1. Pt9Ti2Mg (space group #123): DFT-r2SCAN DOS(EF) (with SOC) 0.59 per eV per atom, cohesive energy including spin-orbit coupling 5.62 eV/atom
2. Ir2Ni4Co3 (space group #12): DFT-r2SCAN DOS(EF) (with SOC) 0.77 per eV per atom, cohesive energy including spin-orbit coupling 4.99 eV/atom